Compound	Symmetry	Functional	Hull distance [meV/atom]	Atomisation energy per atom [eV/atom]	Mass density [g/cm^3]
RbKVSe2S	C2/m	r2SCAN+rVV10	2	3.83	3.34